DFT results

Crystal, Symmetry, Case, Functional, Result
Sr(Rh₀.₇₅Ir₀.₂₅)₂, Fd3̄m, configurationally random alloy, DFT (r2SCAN), mean sizes of spin moments in atomic spheres (Ir) 0.27 μB; mean sizes of spin moments in atomic spheres (Rh) 0.31 μB
BaCaCuO₃, Immm, configurationally random alloy, DFT (r2SCAN), mean sizes of spin moments in atomic spheres (Cu) 0.44 μB
Fe₀.₅Rh₀.₅Ga₃, P4₂/mnm, configurationally random alloy, DFT (r2SCAN), mean sizes of spin moments in atomic spheres (Rh) 0.06 μB; mean sizes of spin moments in atomic spheres (Fe) 1.08 μB
CaNi0.75Fe0.25Si2O6, C2/c, random alloy, r2SCAN+U, mean sizes of spin moments in atomic spheres (Fe) 3.46 μB; mean sizes of spin moments in atomic spheres (Ni) 1.73 μB
Fe3.75V1.25SiB2, I4/mcm, random alloy, DFT (r2SCAN), mean sizes of spin moments in atomic spheres (Fe) 2.33 μB; mean sizes of spin moments in atomic spheres (V) 0.17 μB; mean sizes of spin moments in atomic spheres (Si) 0.07 μB; mean sizes of spin moments in atomic spheres (B) 0.07 μB
Ni₀.₇₅Mg₀.₂₅MoO₄, P2/c, configurationally random alloy, r2SCAN+U, mean sizes of spin moments in atomic spheres (Ni) 1.69 μB